formula, space group, theory, calculated electronic band gap [eV]
tetragonal Sc3Cu2Zn, P4/mmm, PBEsol, 0.00
Ca8Pd2Ga, Cm, r²SCAN, 0.00
orthorhombic LaP5O14, -, HSE06, 7.54
rhombohedral AgSn2SeS3, R-3m, HSE06, 0.00
hexagonal Ni2Ge, P63/mmc, MS-PBEl, 0.00
OsC3O3I2, C2/m, HSE06, 2.96
tetragonal Ba2Pt4BiSb3, P-4m2, HSE06, 0.00
monoclinic Ba2InUS6, P21/c, HSE06, 2.18
cubic MgMo2O4, Fd-3m, r²SCAN, 1.44
tetragonal HfSbBi, P4/nmm, HSE06, 0.00
tetragonal Sc4TiC4, I4/m, r²SCAN, 0.00
trigonal Ni2AuSn2, P3m1, HSE06, 0.00
Mo2TaSnS8, Amm2, HISS, 0.00
rhombohedral Co2NiSn2, R3m, AM05, 0.00
triclinic CsMg6Al5Te14, P1, HSE06, 3.11
orthorhombic SrCo5P2, Immm, optB86b-vdW, 0.00